Calculated properties

Ga3RhSc2YGe2 (No. 38); r2SCAN; nearest neighbours (Rh–Ga) 2.55 Å; nearest neighbours (Ga–Ge) 2.58 Å; nearest neighbours (Sc–Rh) 2.74 Å; nearest neighbours (Y–Rh) 2.87 Å
NpCuLa2S5 (No. 36); r2SCAN; nearest neighbours (Cu–S) 2.27 Å; nearest neighbours (Np–S) 2.74 Å; nearest neighbours (La–S) 2.93 Å
AuNb3Ta3 (No. 2); r2SCAN; nearest neighbours (Ta–Nb) 2.78 Å; nearest neighbours (Nb–Nb) 2.81 Å; nearest neighbours (Ta–Au) 2.81 Å
Rb3Pm2DyO6 (C2/m); r2SCAN; nearest neighbours (Dy–O) 2.32 Å; nearest neighbours (Pm–O) 2.39 Å; nearest neighbours (Rb–O) 2.91 Å